Simulation summary

formula; symmetry; method; result
silver iron fluoride (Ag3FeF8); P1; r²SCAN+U shifted to the HSE06 gap; "refractive index at 589 nm nearly normal to the ab plane 0.53; real part of the refractive index at 589 nm with the electric field 8° off the a axis 0.86; index of refraction at 589 nm for light polarized almost perpendicular to the ac-plane 1.60"
NbRb2SCl5; I4mm; r²SCAN+rVV10 shifted to the HSE06 gap; "refractive index for 589 nm light polarised normal to the c axis 1.99; n (E ∥ c, λ = 589 nm) 2.24"
C4H12N6; P2_1/c; r²SCAN+rVV10 shifted to the HSE06 gap; "index of refraction at 589 nm for light polarized 6° from the c-axis 1.67; index of refraction along b at a wavelength of 589 nm 1.68; refractive index at 589 nm nearly parallel to a* 1.69"
copper uranium sulfide (Cu2U3S7); P6_3; r²SCAN shifted to the HSE06 gap; "refractive index for 589 nm light polarised normal to the c axis 3.38; n (E ∥ c, λ = 589 nm) 3.13"